Computed values

Compound  Space group  Case  Theory  Result
ErNiSb  F-43m  on the lattice of ErNiBi  r²SCAN  elastic constant C12 29.59 GPa; elastic constant C44 44.28 GPa; maximum local spin moment 2.929 μB; polycrystalline Poisson's ratio ν (Hill average) 0.213; longitudinal acoustic velocity (polycrystalline average) 4.017 km s⁻¹; shear sound speed (polycrystalline) 2.425 km s⁻¹
Co₂InNi  P4/mmm  -  PBEsol  elastic constant C12 183.5 GPa; elastic constant C13 143.0 GPa; elastic constant C33 223.7 GPa; elastic constant C44 102.9 GPa; maximum local spin moment 1.438 μB; polycrystalline Poisson's ratio ν (Hill average) 0.347